Imm2 SrSi6N8(010) on P42/mmc PtS(112) by r2SCAN+rVV10 with HSE06 band edges => valence band discontinuity ΔE<sub>v</sub> (positive if higher in the film) -0.92 eV, conduction band discontinuity ΔE<sub>c</sub> (positive if higher in the film) 1.95 eV
Si<sub>3</sub>Ge(112) (P-4m2) [diamond structure (110)] deposited on Sr<sub>2</sub>NBr(10-14) (R-3m) by r2SCAN+rVV10 with HSE06 band edges => valence band discontinuity ΔE<sub>v</sub> (positive if higher in the film) 0.65 eV, conduction band discontinuity ΔE<sub>c</sub> (positive if higher in the film) -1.41 eV
I-42d CdSiAs2(110) on P-3m1 CaCd2P2(10-11) by r2SCAN+rVV10 with HSE06 band edges => valence band discontinuity ΔE<sub>v</sub> (positive if higher in the film) -0.13 eV, conduction band discontinuity ΔE<sub>c</sub> (positive if higher in the film) -0.30 eV
I-42d ZnSiAs2(101) on I-42d CuGaSe2(101), fit 2 by r2SCAN+rVV10 (remark: this method missed its lab check) => valence band discontinuity ΔE<sub>v</sub> (positive if higher in the film) 0.22 eV, conduction band discontinuity ΔE<sub>c</sub> (positive if higher in the film) 0.98 eV
CdTe(100) (F-43m) deposited on InSb(100) (F-43m), lattice match 2 by r2SCAN+rVV10 => valence band discontinuity ΔE<sub>v</sub> (positive if higher in the film) -0.39 eV; vs observed: the interface of InSb with CdTe: valence band offset 0.87 eV (InSb's edge is the higher)
Al<sub>2</sub>O<sub>3</sub>(11-23) (R-3c) deposited on NdN(100) (Fm-3m) by r2SCAN+rVV10 with HSE06 band edges (remark: 4f levels left out) => valence band discontinuity ΔE<sub>v</sub> (positive if higher in the film) -3.33 eV, conduction band discontinuity ΔE<sub>c</sub> (positive if higher in the film) 4.37 eV
MgBr<sub>2</sub>(0001) (P-3m1) deposited on LiRhO<sub>2</sub>(0001) (R-3m) by r2SCAN+rVV10 with HSE06 band edges => valence band discontinuity ΔE<sub>v</sub> (positive if higher in the film) -4.01 eV, conduction band discontinuity ΔE<sub>c</sub> (positive if higher in the film) -1.94 eV
P63/mmc LaSeF(10-14) on P4mm BaTiO3(100), fit 4 by r2SCAN+rVV10 with HSE06 band edges => valence band discontinuity ΔE<sub>v</sub> (positive if higher in the film) 1.62 eV, conduction band discontinuity ΔE<sub>c</sub> (positive if higher in the film) 0.780 eV
SrS(100) (Fm-3m) deposited on SrCaGe(100) (Pnma) by r2SCAN+rVV10 with HSE06 band edges => valence band discontinuity ΔE<sub>v</sub> (positive if higher in the film) -2.76 eV, conduction band discontinuity ΔE<sub>c</sub> (positive if higher in the film) -0.205 eV
MoO<sub>3</sub>(100) (Pnma) deposited on SrNb<sub>6</sub>O<sub>16</sub>(010) (Amm2) by r2SCAN+rVV10 with HSE06 band edges => valence band discontinuity ΔE<sub>v</sub> (positive if higher in the film) -1.83 eV, conduction band discontinuity ΔE<sub>c</sub> (positive if higher in the film) -1.77 eV
P63mc AlN(0001)A on F-43m BP(111)B, fit 2 by r2SCAN+rVV10 with HSE06 band edges => valence band discontinuity ΔE<sub>v</sub> (positive if higher in the film) -2.32 eV, conduction band discontinuity ΔE<sub>c</sub> (positive if higher in the film) 1.38 eV
GeAsSe(001) (Pnna) deposited on SrCO<sub>3</sub>(101) (Pnma) by r2SCAN+rVV10 with HSE06 band edges => valence band discontinuity ΔE<sub>v</sub> (positive if higher in the film) 0.915 eV, conduction band discontinuity ΔE<sub>c</sub> (positive if higher in the film) -3.21 eV
Sr<sub>4</sub>As<sub>2</sub>O(001) (I4/mmm) deposited on AlAs(110) (F-43m) by r2SCAN+rVV10 with HSE06 band edges => valence band discontinuity ΔE<sub>v</sub> (positive if higher in the film) 1.00 eV, conduction band discontinuity ΔE<sub>c</sub> (positive if higher in the film) 0.77 eV
AlN(11-20) (P6<sub>3</sub>mc) deposited on ZnGeN<sub>2</sub>(010) (Pna2<sub>1</sub>) by r2SCAN+rVV10 with HSE06 band edges => valence band discontinuity ΔE<sub>v</sub> (positive if higher in the film) -0.832 eV, conduction band discontinuity ΔE<sub>c</sub> (positive if higher in the film) 1.55 eV
InP(100) (F-43m) deposited on Al<sub>4</sub>CO<sub>4</sub>(010) (Cmc2<sub>1</sub>) by r2SCAN+rVV10 with HSE06 band edges => valence band discontinuity ΔE<sub>v</sub> (positive if higher in the film) 2.90 eV, conduction band discontinuity ΔE<sub>c</sub> (positive if higher in the film) -0.931 eV
BaCu<sub>2</sub>O<sub>2</sub>(100) (I4<sub>1</sub>/amd) deposited on SiSe<sub>2</sub>(100) (Ibam) by r2SCAN+rVV10 with HSE06 band edges => valence band discontinuity ΔE<sub>v</sub> (positive if higher in the film) 1.59 eV, conduction band discontinuity ΔE<sub>c</sub> (positive if higher in the film) 1.51 eV
Ba<sub>2</sub>NF(10-14) (R-3m) deposited on BaO(100) (Fm-3m) by r2SCAN+rVV10 with HSE06 band edges => valence band discontinuity ΔE<sub>v</sub> (positive if higher in the film) 1.51 eV, conduction band discontinuity ΔE<sub>c</sub> (positive if higher in the film) 0.123 eV
P3121 BeF2(10-11) on F-43m CdTe(110) by r2SCAN+rVV10 with HSE06 band edges => valence band discontinuity ΔE<sub>v</sub> (positive if higher in the film) -5.83 eV, conduction band discontinuity ΔE<sub>c</sub> (positive if higher in the film) 3.94 eV
AgAlO<sub>2</sub>(10-10) (P6<sub>3</sub>/mmc) deposited on AlAs(110) (F-43m) by r2SCAN+rVV10 with HSE06 band edges => valence band discontinuity ΔE<sub>v</sub> (positive if higher in the film) -1.78 eV, conduction band discontinuity ΔE<sub>c</sub> (positive if higher in the film) -0.884 eV
HgF<sub>2</sub>(110) (Fm-3m) deposited on SrTa<sub>2</sub>O<sub>6</sub>(100) (Pnma) by r2SCAN+rVV10 with HSE06 band edges => valence band discontinuity ΔE<sub>v</sub> (positive if higher in the film) -1.11 eV, conduction band discontinuity ΔE<sub>c</sub> (positive if higher in the film) -3.43 eV
GdTaO<sub>4</sub>(001) (P2/c) deposited on AlPO<sub>4</sub>(10-10) (P3<sub>1</sub>21) by r2SCAN+rVV10 with HSE06 band edges (remark: 4f levels left out) => valence band discontinuity ΔE<sub>v</sub> (positive if higher in the film) 4.12 eV, conduction band discontinuity ΔE<sub>c</sub> (positive if higher in the film) 1.88 eV
C(110) (Fd-3m) deposited on AlSb(110) (F-43m) by r2SCAN+rVV10 with HSE06 band edges => valence band discontinuity ΔE<sub>v</sub> (positive if higher in the film) 0.171 eV, conduction band discontinuity ΔE<sub>c</sub> (positive if higher in the film) 3.92 eV
Na<sub>2</sub>S(111) (Fm-3m) deposited on InP(111)B (F-43m), lattice match 2 by r2SCAN+rVV10 with HSE06 band edges => valence band discontinuity ΔE<sub>v</sub> (positive if higher in the film) -1.76 eV, conduction band discontinuity ΔE<sub>c</sub> (positive if higher in the film) 0.444 eV
WSe<sub>2</sub>(0001) (P6<sub>3</sub>/mmc) deposited on NbO<sub>2</sub>(100) (I4<sub>1</sub>/a) by r2SCAN+rVV10 with HSE06 band edges => valence band discontinuity ΔE<sub>v</sub> (positive if higher in the film) 0.06 eV, conduction band discontinuity ΔE<sub>c</sub> (positive if higher in the film) -0.04 eV